Calculated properties

* Na2Zr2Sb2O (space group I4/mmm): PBEsol, harmonic lowest non-acoustic phonon frequency at Γ using the PBEsol functional (negative values denote imaginary modes) 91 1/cm, highest Γ-point phonon frequency without LO-TO splitting (PBEsol) 464 1/cm, lowest phonon frequency at cell-doubling q-points (PBEsol, negative if imaginary) 26 1/cm, maximum lattice vibrational frequency at the PBEsol level 530 1/cm